Computed values

r2SCAN run on Hf2Zn2In [P4/mbm] finished: electrons per atom (filled shells, Hf 5d) = 3.3, band centre from the Fermi level (filled shells, Hf 5d) = -2.13 eV, electrons per atom (filled shells, Zn 3d) = 9.9, band centre from the Fermi level (filled shells, Zn 3d) = -7.76 eV, electrons per atom (filled shells, In 5s) = 1.2, band centre from the Fermi level (filled shells, In 5s) = -6.88 eV
r2SCAN run on Mg1 Pd1 Rh1 Zn1 [F-43m] finished: colour CIELAB (L*) = 79, colour CIELAB (a*) = -3, colour CIELAB (b*) = 4, colour CIELAB (C*) = 5
r2SCAN run on Ge3 Ni1 Tm1 [Cmmm] finished: superconducting temperature at other mu star without 4f moments (0.10) = 1.5 K, superconducting temperature at other mu star without 4f moments (0.16) = 0.47 K
HSE06 run on O12 Sr4 Ti1 Zr3 [P-1], Al dopant on a Zr site, site 1b at 0 0 0.5 finished: transition level above valence band (+1/-1) = 0.94 eV, transition level below conduction band (+1/-1) = 3.30 eV
r2SCAN+rVV10 with HSE06 band edges run on cubic Ta3Al2C (100) on top of cubic scandium oxide (100) (remark: this method failed a lab check: a barrier's change between two metals on one substrate) finished: electron barrier = 1.29 eV, hole barrier = 4.40 eV
r2SCAN+rVV10 run on C12H20 [P-1] finished: electron density of states mass = 0.96 m_e, effective density of conduction states at 300 K = 2.4e+19 per cm³, distance to the next conduction band = 1.58 eV, hole mass = 4.9 m_e, hole density of states mass = 7.4 m_e, effective density of valence states at 300 K = 5.1e+20 per cm³
r2SCAN with spin–orbit coupling run on Au1 Ca1 Sc1 Se3 [P2_1/m], n-type conduction (remark: The undoped crystal's own electrons and holes change the coefficient by 10 μV/K or more up to 10²⁰ per cm³ at 300 K, up to 10²⁰ at 600 K and up to 10²⁰ at 900 K, and the second set's often at heavier doping and lower temperature too. Those values, of which some even have their sign reversed, hang on the gap, and on giving electrons and holes the same relaxation time. r2SCAN usually makes a gap too narrow. HSE06 gives these bands a gap of 0.18 eV) finished: Seebeck coefficient at 600 K (doping 1e+18 per cm³) = 15 μV/K, Seebeck coefficient at 600 K (doping 1e+19 per cm³) = 3 μV/K, Seebeck coefficient at 600 K (doping 1e+20 per cm³) = -84 μV/K, Seebeck coefficient at 600 K (doping 1e+21 per cm³) = -28 μV/K
r2SCAN run on Fe4 Mn1 Ti5 [P4/mmm] finished: magnetisation = 0.039 T, spin polarisation at Fermi level = -40 %
r2SCAN run on Co6 Mg1 Y12 [Im-3] finished: spin polarisation at Fermi level = -7 %
r2SCAN with spin–orbit coupling run on Br3 Cl1 Cs2 Pt1 [Amm2] finished: valence spin splitting = 0.00 meV, conduction spin splitting = 0.00 meV
r2SCAN+U+rVV10 run on CsMnI3 [P63/mmc] finished: bulk modulus = 16 GPa
r2SCAN+rVV10 run on AgVO3·H2O [Pnma] finished: field gradient Vzz (Ag) = -12.0 ×10²¹ V/m², field gradient's asymmetry (Ag) = 0.40, field gradient Vzz (V) = 3.56 ×10²¹ V/m², field gradient's asymmetry (V) = 0.41, quadrupole coupling size (V) = 4.47 MHz, highest NQR line (V) = 0.942 MHz
r2SCAN run on Sb2 Sn4 Te1 [R-3m] finished: magnetic moment = 0.00 μB per atom
r2SCAN run on Cu1 Ga1 Zr1 [P6_3/mmc] finished: interband ε2 (0.5 eV) = 43, interband ε2 (0.75 eV) = 30, interband ε2 (1 eV) = 26, interband ε2 (1.25 eV) = 22, interband ε2 (1.5 eV) = 22, interband ε2 (2 eV) = 24
r2SCAN run on calcium nitride bromide [R-3m] finished: rms displacement along one axis at 0 K (Ca) = 0.048 Å, rms displacement along one axis at 0 K (N) = 0.061 Å, rms displacement along one axis at 0 K (Br) = 0.046 Å
r2SCAN run on Cs3 H1 O8 Se2 [C2/c] finished: mean Bader charge (Cs) = 0.91 e, mean Bader charge (H) = 0.64 e, mean Bader charge (Se) = 2.93 e, mean Bader charge (O) = -1.15 e
r2SCAN run on (10-10) Co1 Pd1 Rh2 Sc4 surface [R-3m], 6.5 Å film finished: mean distance to the nearest neighbour = 2.610 Å, distance between the film's outermost nuclei = 5.216 Å, shortest distance between two atoms = 2.460 Å
r2SCAN run on Ir9 Pt1 V2 [P4/mmm] finished: reflectance (450 nm) = 72 %, reflectance (550 nm) = 70 %, reflectance (633 nm) = 71 %, reflectance (650 nm) = 72 %
PBEsol with spin–orbit coupling run on zeta-Fe2N-type ditungsten carbide finished: highest phonon energy = 93 meV
r2SCAN+rVV10 with HSE06 band edges run on bilayer with WTeS on top of zirconium disulfide (remark: this method failed a lab check: barrier for holes) finished: hole barrier from the lower sheet into the upper = -0.930 eV
r2SCAN with spin–orbit coupling run on Mg2 N2 Sr1 [P-3m1], n-type conduction finished: Seebeck coefficient at 600 K (doping 1e+18 per cm³) = -618 μV/K, Seebeck coefficient at 600 K (doping 1e+19 per cm³) = -421 μV/K, Seebeck coefficient at 600 K (doping 1e+20 per cm³) = -234 μV/K, Seebeck coefficient at 600 K (doping 1e+21 per cm³) = -87 μV/K
r2SCAN run on La2 Rh1 Si1 [Amm2] finished: unscreened plasma energy of free electrons = 2.96 eV, least unscreened plasma energy over polarisations = 2.14 eV, lowest plasmon = 12.53 eV, sunlight absorbed by an opaque piece = 44 %, daylight through a 10 nm film = 23 %, width of hyperbolic range = 0.00 eV
PBEsol+DMFT at 600 K with a fixed double counting, paramagnetic run on Cr1 N3 Zn2 [Cmc2_1], double counting: fixed, bands: pbesol, kelvin: 600 finished: paramagnet's gap by DMFT = 0.0 eV, mass enhancement by DMFT = 2.20, electronic heat capacity coefficient γ by DMFT, per formula unit = 28.4 mJ/(mol K²), paramagnet's largest lasting local moment along one axis by DMFT = 0.90 μB, largest instantaneous local moment along one axis by DMFT = 1.91 μB
r2SCAN, with a whole hole run on Cr1 Mn1 O8 P2 [P2_1/m] finished: cross-section at the first peak of the O K edge with a whole hole = 0.380 Mb, first peak of the O K edge with a whole hole = 532.74 eV, first inflection of the O K edge with a whole hole = 530.9 eV, tallest peak of the O K edge with a whole hole = 537.1 eV